Compound; Symmetry; Method; Modulus of the bromine nuclear quadrupole coupling e²Qq/h [MHz]; Highest pure quadrupole resonance frequency of bromine [MHz]; Electric field gradient Vzz at Cl [×10²¹ V/m²]; Cl-site field-gradient asymmetry parameter; Modulus of the chlorine nuclear quadrupole coupling e²Qq/h [MHz]; Highest pure quadrupole resonance frequency of chlorine [MHz]
Ag1 Br4 Cl2 Cu1 Rb2; I4/mmm; r²SCAN+U+rVV10; 345; 173; 18.7; 0.00; 37.0; 18.5